Computed values

Crystal & Symmetry & Functional & r2SCAN SHC [ħ/e S/cm] & SHC for spin along the spin-current direction (r2SCAN) [ħ/e S/cm] \\
\hline
Ta3W2Sb & Pmm2 & r²SCAN, intrinsic part, bands filled at 300 K & -1433 & 166 \\